Sr2Au2Bi (P4/mbm) by HSE06 → volume of the unit cell (10 atoms) 289.8 Å³